First-principles data

HgVCl4 (Imma) / PBE+U / unit cell volume 655.9 Å³ / number of formula units Z 4 / volume per atom 27.33 Å³
La3Ni (P21/m, no. 11) / DFT-r2SCAN / unit cell volume 248.3 Å³ / number of formula units Z 2
Cd2SnSe4 (Fmm2, no. 42) / PET-MAD-S 1.6 (machine-learned potential) / unit cell volume 837.8 Å³ / number of formula units Z 4
CuMg2GaSe4 (I-4, no. 82) / r2SCAN+rVV10 / unit cell volume 379.5 Å³ / number of formula units Z 2